Within r²SCAN+rVV10, In₃AsSe₃ (Pmn2₁, No. 31) (temp. 300 K) is found to have a v_median of heat carriers along the axis of largest κ of 1.2 km s⁻¹ and a κ-weighted median phonon lifetime for transport along the most conductive direction of 14 ps. Within r²SCAN+rVV10, Mo2SeS3 (P3m1) (at 300 K) is found to have a v_median of heat carriers along the axis of largest κ of 3.0 km s⁻¹ and a κ-weighted median phonon lifetime for transport along the most conductive direction of 34 ps. CaH₂P₂O₇ (calcium acid pyrophosphate) (C2/c, No. 15) (temp. 300 K) was studied in r2SCAN, where its v_median of heat carriers along the axis of largest κ equals 3.5 km s⁻¹. Within r2SCAN, Mn2Ga5 (P4/mbm) (at 600 K) is found to have a v_median of heat carriers along the axis of largest κ of 1.6 km s⁻¹ and a κ-weighted median phonon lifetime for transport along the most conductive direction of 1.7 ps. Within r²SCAN+rVV10, K2MgZn2Se4 (C2/m) (at 300 K) is found to have a v_median of heat carriers along the axis of largest κ of 1.5 km s⁻¹ and a κ-weighted median phonon lifetime for transport along the most conductive direction of 2.1 ps. Within r²SCAN+rVV10, t-tellurium (temp. 300 K) is found to have a v_median of heat carriers along the axis of largest κ of 1.4 km s⁻¹ and a κ-weighted median phonon lifetime for transport along the most conductive direction of 17 ps. Within r2SCAN, CaB₁₂H₁₂ (calcium dodecahydro-closo-dodecaborate) (C2/c, No. 15) (temp. 300 K) is found to have a median group velocity of heat-carrying phonons of 2.7 km s⁻¹. Within r2SCAN, V₅Te₄ (C2/m, No. 12) (temp. 300 K) is found to have a v_median of heat carriers along the axis of largest κ of 2.0 km s⁻¹ and a κ-weighted median phonon lifetime for transport along the most conductive direction of 20 ps. Sr₂BiAlSe₅ (Cmc2₁, No. 36) (temp. 300 K) was studied in r²SCAN+rVV10, where its median v_g of heat-carrying phonons along the direction of lowest κ equals 1.4 km s⁻¹ and its median lifetime of heat-carrying phonons along the direction of lowest thermal conductivity equals 17 ps. Within r²SCAN+rVV10, PrOBr (P4/nmm) (at 300 K) is found to have a median v_g of heat-carrying phonons along the direction of lowest κ of 1.2 km s⁻¹ and a median lifetime of heat-carrying phonons along the direction of lowest thermal conductivity of 8.0 ps. AuSbTe (C2/c) (at 600 K) was studied in r²SCAN+rVV10, where its median v_g of heat-carrying phonons along the direction of lowest κ equals 0.84 km s⁻¹ and its median lifetime of heat-carrying phonons along the direction of lowest thermal conductivity equals 10 ps. Within r²SCAN+rVV10, CsBiZnTe3 (Cmcm) (at 300 K) is found to have a median v_g of heat-carrying phonons along the direction of lowest κ of 0.80 km s⁻¹ and a median lifetime of heat-carrying phonons along the direction of lowest thermal conductivity of 18 ps.